{"formula": "Pb8Se3STe4", "sg": "I4/mmm, #139", "xc": "r²SCAN", "cell volume [Å³]": 1024, "number of formula units Z": 2}
{"formula": "Ti5W3C2N2", "sg": "C2", "xc": "r²SCAN", "cell volume (Z = 2) [Å³]": 303.4, "volume per atom [Å³]": 12.64}
{"formula": "2H-GaSb", "xc": "MACE-MPA-0 (machine-learned potential)", "cell volume (4 atoms) [Å³]": 118.9}
{"formula": "KTaCl6", "sg": "P312, #149", "xc": "r2SCAN+rVV10", "cell volume (Z = 1) [Å³]": 240.8}
{"formula": "ZrPtSe4", "sg": "P-3m1", "xc": "GFN1-xTB (tight binding)", "remark": "doubtful: it relaxed to a cell whose proportions differ from the given one's by over 8%", "cell volume [Å³]": 126.7, "number of formula units Z": 1}
{"formula": "AcScSO6", "sg": "P312, #149", "xc": "optB88-vdW", "cell volume [Å³]": 117.9, "number of formula units Z": 1, "volume per atom [Å³]": 13.10}
{"formula": "K2Ca2IBr5", "sg": "Amm2, #38", "xc": "PET-OMat-S+D3(BJ) (machine-learned potential)", "cell volume [Å³]": 657.4, "number of atoms in the cell": 20, "volume per atom [Å³]": 32.87}
{"formula": "InTe", "sg": "Fm-3m, #225", "xc": "GGA-PBEsol", "cell volume (8 atoms) [Å³]": 233.9}
{"formula": "ZrTiO4", "sg": "P21/m, #11", "xc": "GGA-PBEsol", "cell volume (12 atoms) [Å³]": 136.1}
{"formula": "beta-cristobalite AlPO4", "sg": "F-43m", "xc": "r²SCAN", "cell volume (Z = 4) [Å³]": 420.5, "volume per atom [Å³]": 17.52}
{"formula": "Mg4Au4AlGa3", "sg": "P-43m, #215", "xc": "r²SCAN", "cell volume (12 atoms) [Å³]": 237.6}
{"formula": "CaIn2I2Br2", "sg": "C2/m, #12", "xc": "r2SCAN+rVV10", "cell volume [Å³]": 518.8, "number of atoms in the cell": 14}
{"formula": "InGaSbAs", "sg": "R3m", "xc": "PET-OMat-S+D3(BJ) (machine-learned potential)", "cell volume (hexagonal axes) [Å³]": 344.0, "number of formula units Z": 3, "volume per atom [Å³]": 28.66}
{"formula": "MnAgF6", "sg": "R-3, #148", "xc": "r²SCAN", "remark": "doubtful", "cell volume (hexagonal axes, Z = 3) [Å³]": 305.6}
{"formula": "GaAs", "sg": "P63/mmc, #194", "xc": "GFN1-xTB (tight binding)", "remark": "doubtful: it relaxed to a cell whose proportions differ from the given one's by over 8%", "cell volume (Z = 2) [Å³]": 124.5, "volume per atom [Å³]": 31.12}
{"formula": "Sc4InAlN6", "sg": "C2/m, #12", "xc": "r²SCAN", "cell volume [Å³]": 266.2, "number of atoms in the cell": 24, "volume per atom [Å³]": 11.09}